First-principles data

crystal	symmetry	method	remark	S (undoped, τ ∝ 1/DOS, 300 K) [μV/K]	S (undoped, τ ∝ 1/DOS, 600 K) [μV/K]	S (undoped, τ ∝ 1/DOS, 900 K) [μV/K]
Ca2InN	Cmcm	r2SCAN+SOC	The undoped crystal's own electrons and holes change the coefficient by 10 μV/K or more up to 10²¹ per cm³ at 300 K, up to 10²¹ at 600 K and up to 10²¹ at 900 K, and the second set's often at heavier doping and lower temperature too. Those values hang on the overlap, and on giving electrons and holes the same relaxation time. r2SCAN can close a real gap. HSE06 gives these bands no gap	0	-17	-32